| Compound | Symmetry | Functional | Result |
|---|---|---|---|
| GdCsTeS | P6̄m2, no. 187 | r2SCAN+rVV10 | cell volume (Z = 2) 271.1 Å³; volume per atom 33.89 Å³ |
| TiO2 | P41212 | GGA-PBEsol | cell volume V 290.4 Å³; number of atoms in the cell 12 |